DFT results

crystal	symmetry	system	method	remark	result	experimental value
monoclinic TiNiCu2O4	C2/m, no. 12	-	r2SCAN+U	-	density 5.48 g/cm³; energy above competing phases 7 meV/atom	TiNiCu2O4 (CuFeO2 type, R-3m): density 5.48 g/cm³ (X-ray density)
tetragonal Sn2NiAuBa	P4/nmm, no. 129	(1 0 0) facet, t_film = 9.4 Å	PBEsol	-	work function 3.72 eV	-
tetragonal PaOTe	P4/nmm, no. 129	-	r2SCAN+rVV10	-	nearest neighbours (Pa–O) 2.36 Å; nearest neighbours (Pa–Te) 3.21 Å	-
monoclinic C13H14Cl2CoN2	P21/m, no. 11	-	r2SCAN+rVV10	-	mean Bader charge (N) -1.35 e; mean Bader charge (H) 0.06 e; mean Bader charge (Co) 1.21 e; mean Bader charge (C) 0.15 e; mean Bader charge (Cl) -0.69 e	-
orthorhombic Zr2HfN4	Cmcm, no. 63	-	r2SCAN	-	electrons per atom (filled shells, Hf 5d) 2.0; band centre from the valence band top (filled shells, Hf 5d) -3.32 eV; electrons per atom (filled shells, Zr 4d) 2.0; band centre from the valence band top (filled shells, Zr 4d) -3.41 eV; electrons per atom (filled shells, N 2p) 4.2; band centre from the valence band top (filled shells, N 2p) -2.80 eV	-
orthorhombic La5Si2P2	Cmce, no. 64	neutral P vacancy (V_P), P-rich	r2SCAN+rVV10	-	unrelaxed formation energy 4.32 eV; change of net moment 1.7 μB	-
monoclinic Al2KGeAs	P21/c, no. 14	(1 0 0) facet	r2SCAN+rVV10	-	surface ionization energy 1.16 eV	-
tetragonal PtNi3	I4/mmm, no. 139	-	r2SCAN+SOC	-	magnetic anisotropy constant 3.22 MJ/m³; magnetic anisotropy energy 0.32 meV per magnetic atom; magnetic anisotropy field 12 T; magnetic hardness parameter 2.96; bound on the energy product 92 kJ/m³; spin magnetisation 0.68 T	Ni0.75Pt0.25 (alloy): saturation moment per atom 0.44 μB
orthorhombic Zn2PtNi5	Cmmm, no. 65	-	r2SCAN+SOC	-	spin magnetisation 0.35 T	-
tetragonal Ta2ZnO6	P42/mnm, no. 136	-	r2SCAN	-	Frohlich coupling (hole) 3.1; Frohlich coupling (electron) 3.5	-
monoclinic LuB12H12	C2/c, no. 15	-	r2SCAN	-	volume 10.0 Å³ per atom	-
orthorhombic AgLaSrSe2S	Cmcm, no. 63	S vacancy (V_S), under the most favorable growth conditions for the defect	r2SCAN+rVV10 with HSE06 band edges	further charges may be stable	formation energy with Fermi level in mid gap 2.91 eV	-